DFT results

compound; space group; method; average distance between Sr and its 6 nearest neighbours [angstrom]
Sr2ScAgTe4; #10; HSE06; 3.305